DFT results

compound	space group	method	result	measured
Na2Fe(SO4)2·4H2O	P21/c	r²SCAN+U	shear modulus 20.8 GPa; elastic modulus 52.7 GPa; Poisson's ratio σ 0.26; crystallographic density D_x 2.44 g/cc; hydrostatic bulk modulus 36.9 GPa; universal anisotropy 0.23	-
Fe13Si2	P-1	r2SCAN	shear modulus 75 GPa; elastic modulus 195 GPa	-
CaNbO3	Imma	r2SCAN	shear modulus 76.6 GPa; elastic modulus 202 GPa; Poisson's ratio σ 0.32; crystallographic density D_x 4.87 g/cc; hydrostatic bulk modulus 182 GPa; universal anisotropy 0.69	-
Ag2CdSiS4	I-4	r2SCAN	shear modulus 15 GPa; elastic modulus 43 GPa	-
NbFe4Al3	P4/mmm	r2SCAN	shear modulus 68.2 GPa; elastic modulus 175 GPa; Poisson's ratio σ 0.28; crystallographic density D_x 6.36 g/cc; hydrostatic bulk modulus 133 GPa; universal anisotropy 3.1	-
MgRh2Ir	Imm2	r2SCAN	shear modulus 105 GPa; elastic modulus 273 GPa; Poisson's ratio σ 0.30; crystallographic density D_x 12.3 g/cc; hydrostatic bulk modulus 224 GPa; universal anisotropy 0.21	-
GaBrCl	C2/m	r²SCAN+rVV10	shear modulus 9.4 GPa; elastic modulus 23.4 GPa; Poisson's ratio σ 0.24; crystallographic density D_x 3.55 g/cc; hydrostatic bulk modulus 11.3 GPa; universal anisotropy 2.2	-
ScHfAl4	F-43m	r2SCAN	shear modulus 96.7 GPa; elastic modulus 225 GPa; Poisson's ratio σ 0.16; crystallographic density D_x 5.25 g/cc; hydrostatic bulk modulus 112 GPa; universal anisotropy 0.02	-
CoRhP	F-43m	r2SCAN	shear modulus 95.0 GPa; elastic modulus 252 GPa; Poisson's ratio σ 0.33; crystallographic density D_x 8.47 g/cc; hydrostatic bulk modulus 241 GPa; universal anisotropy 1.4	-
NiIrAsO6	P-31c	r²SCAN+U	shear modulus 83.0 GPa; elastic modulus 213 GPa; Poisson's ratio σ 0.28; crystallographic density D_x 7.59 g/cc; hydrostatic bulk modulus 153 GPa; universal anisotropy 0.40	-
La2Pt3Ga2	Cmcm	r2SCAN	shear modulus 19.8 GPa; elastic modulus 55.9 GPa; Poisson's ratio σ 0.41; crystallographic density D_x 11.2 g/cc; hydrostatic bulk modulus 103 GPa; universal anisotropy 8.8	-
Sr3Ag2Zn4	C2/m	r2SCAN	shear modulus 13.4 GPa; elastic modulus 36.2 GPa; Poisson's ratio σ 0.35; crystallographic density D_x 5.31 g/cc; hydrostatic bulk modulus 37.1 GPa; universal anisotropy 0.41	-
NdB	Cmcm	r²SCAN+D4	shear modulus 29 GPa; elastic modulus 75 GPa	-
Pd9GaSn2	P4/mmm	r2SCAN	shear modulus 48.3 GPa; elastic modulus 132 GPa; Poisson's ratio σ 0.37; crystallographic density D_x 11.2 g/cc; hydrostatic bulk modulus 169 GPa; universal anisotropy 1.2	-
C11H18EuI2N4O3	P-1	r²SCAN+rVV10	shear modulus 5.8 GPa; elastic modulus 15.3 GPa; Poisson's ratio σ 0.33; crystallographic density D_x 2.48 g/cc; hydrostatic bulk modulus 14.1 GPa; universal anisotropy 1.9	-
Pd6GaGe	I-42m	r2SCAN	shear modulus 48.9 GPa; elastic modulus 134 GPa; Poisson's ratio σ 0.37; crystallographic density D_x 10.9 g/cc; hydrostatic bulk modulus 167 GPa; universal anisotropy 0.16	-
ScNi5Ga7	Imm2	r2SCAN	shear modulus 71.0 GPa; elastic modulus 183 GPa; Poisson's ratio σ 0.29; crystallographic density D_x 7.86 g/cc; hydrostatic bulk modulus 142 GPa; universal anisotropy 0.11	-
pyrochlore In2Si2O7	-	r2SCAN	shear modulus 109 GPa; elastic modulus 287 GPa; Poisson's ratio σ 0.32; crystallographic density D_x 6.30 g/cc; hydrostatic bulk modulus 263 GPa; universal anisotropy 0.42	In2Si2O7 (C2/m): density = 5.112 g/cm³
CaLaRu2Sn2	P4mm	r2SCAN	shear modulus 35.3 GPa; elastic modulus 90.4 GPa; Poisson's ratio σ 0.28; crystallographic density D_x 6.98 g/cc; hydrostatic bulk modulus 66.6 GPa; universal anisotropy 1.4	-
ZnFeTi(PO4)3	R3c	r²SCAN+U	shear modulus 57.1 GPa; elastic modulus 152 GPa; Poisson's ratio σ 0.33; crystallographic density D_x 3.48 g/cc; hydrostatic bulk modulus 145 GPa; universal anisotropy 0.32	-
CrV2O2F4	Pmn2_1	r²SCAN+U	shear modulus 59 GPa; elastic modulus 156 GPa	-
Mn2NiAuN	P4/mmm	r2SCAN	shear modulus 74.0 GPa; elastic modulus 192 GPa; Poisson's ratio σ 0.30; crystallographic density D_x 10.2 g/cc; hydrostatic bulk modulus 156 GPa; universal anisotropy 0.15	-
Ba3Ti3H2O6	Cmcm	r2SCAN	shear modulus 59 GPa; elastic modulus 148 GPa	-
AgCrHfSe4	Imma	r2SCAN	shear modulus 22.0 GPa; elastic modulus 59.6 GPa; Poisson's ratio σ 0.36; crystallographic density D_x 6.58 g/cc; hydrostatic bulk modulus 68.7 GPa; universal anisotropy 0.68	-
Lu3TaO7	C222_1	r2SCAN	shear modulus 91 GPa; elastic modulus 230 GPa	-
V2Mo	C2/m	r2SCAN	shear modulus 54.5 GPa; elastic modulus 151 GPa; Poisson's ratio σ 0.38; crystallographic density D_x 7.84 g/cc; hydrostatic bulk modulus 218 GPa; universal anisotropy 1.2	-
Ba15MnP48	P1	r²SCAN+rVV10	shear modulus 25 GPa; elastic modulus 64 GPa	-
AgZnInTe3	C222_1	r²SCAN+rVV10	shear modulus 17 GPa; elastic modulus 45 GPa	-
C2H8AgClN2O4	P21/c	r²SCAN+rVV10	shear modulus 9.6 GPa; elastic modulus 25.3 GPa; Poisson's ratio σ 0.31; crystallographic density D_x 2.73 g/cc; hydrostatic bulk modulus 22.1 GPa; universal anisotropy 0.39	-
CaAgIrF6	P-31c	r2SCAN	shear modulus 10.4 GPa; elastic modulus 28.9 GPa; Poisson's ratio σ 0.38; crystallographic density D_x 5.55 g/cc; hydrostatic bulk modulus 27.2 GPa; universal anisotropy 3.3	-
LiLaMo6Se6S2	P1	r²SCAN+rVV10	shear modulus 43 GPa; elastic modulus 109 GPa	-
Er5Pd2In4	Pbam	r2SCAN	shear modulus 39.7 GPa; elastic modulus 101 GPa; Poisson's ratio σ 0.28; crystallographic density D_x 9.68 g/cc; hydrostatic bulk modulus 75.8 GPa; universal anisotropy 0.41	-